Compound, Space group, Method, Share of the equilibrium shape on its main form of face [%], Elongation of the equilibrium shape, Sphericity of the equilibrium shape, Formation energy of a 5 nm particle [eV per atom]
Sc2Zr10Ga4C7Br, R-3m, DFT (PBEsol), 68, 1, 0.64, -0.712